First-principles data

[DFT-r2SCAN] PdRu3 (Pm-3m): unit cell volume = 55.20 Å³, number of formula units Z = 1
[MACE-MPA-0 (machine-learned potential)] InY2La (P4/mmm): unit cell volume = 123.0 Å³, number of formula units Z = 1
[DFT-PBE] TiSi2O6 (C2): unit cell volume = 275.9 Å³, number of formula units Z = 2
[DFT-r2SCAN] Sc5Ag4Sn (P4/mmm): unit cell volume = 205.4 Å³, number of formula units Z = 1
[DFT-PBEsol] CsMg4Sb3 (P4/mmm): unit cell volume (Z = 1) = 249.9 Å³
[PBE+D3(BJ)] AlGaMnSe4 (R3m): unit cell volume (hexagonal axes) = 487.0 Å³, number of formula units Z = 3
[PET-OMAD-S (machine-learned potential)] AgNaCl2 (R-3m): unit cell volume (hexagonal axes) = 252.7 Å³, number of atoms in the cell = 12
[DFT-HSE06] Be2SeS (Pmc21): unit cell volume (16 atoms) = 250.2 Å³
[rev-vdW-DF2] CdPbS2 (C2/m): unit cell volume = 577.3 Å³, number of atoms in the cell = 24, volume per atom = 24.06 Å³
[PET-MAD-S 1.6 (machine-learned potential)] V3TaSi3Ge (Pm) (remark: doubtful: it relaxed to a cell whose proportions differ from the given one's by over 8%): unit cell volume (Z = 1) = 111.0 Å³
[DFT-HSE06] KAgZn3SO3 (Cm): unit cell volume = 300.1 Å³, number of formula units Z = 2
[MACE-MPA-0 (machine-learned potential)] Cu2SrBaO4 (P-1): unit cell volume = 254.9 Å³, number of atoms in the cell = 16, volume per atom = 15.93 Å³
[PET-OMAD-S (machine-learned potential)] Zr3HfO8 (Pmmm): unit cell volume (12 atoms) = 129.0 Å³
[DFT-PBE] SnCuNi2 (P-6m2): unit cell volume (Z = 1) = 62.47 Å³
[DFT-PBEsol] In2SiO (I-42d): unit cell volume (Z = 4) = 335.2 Å³, volume per atom = 20.95 Å³
[DFT-PBEsol] Ta3LuO9 (Pnma): unit cell volume (Z = 4) = 591.1 Å³, volume per atom = 11.37 Å³